formula  symmetry  method  result
PbGe2Si2  R3m  PBEsol  cell volume V (hexagonal axes, Z = 6) 741.8 Å³
TaNbN2  P-6m2  PBEsol  unit cell volume 41.78 Å³; number of atoms in the cell 4
uranium nitride (U2N3)  P-3m1, #164  PBEsol  cell volume (Z = 1) 65.73 Å³
rubidium sodium zinc selenide (RbNaZnSe2)  C2/c, #15  HSE06  unit cell volume (Z = 4) 586.2 Å³; volume per atom 29.31 Å³
lead magnesium platinum telluride (Pb3MgPtTe5)  R3m, #160  PET-OMat-S (machine-learned potential)  unit-cell volume (hexagonal axes) 906.2 Å³; number of atoms in the cell 30
ordered K2Se0.5Te0.5  R-3m, #166  PBEsol  cell volume (hexagonal axes, 18 atoms) 720.5 Å³
Y2VIr3  R-3m  optPBE-vdW  cell volume V (hexagonal axes) 326.1 Å³; number of formula units Z 3
nickel boride (Ni2B)  Cmce, #64  r2SCAN  volume of the unit cell (24 atoms) 215.0 Å³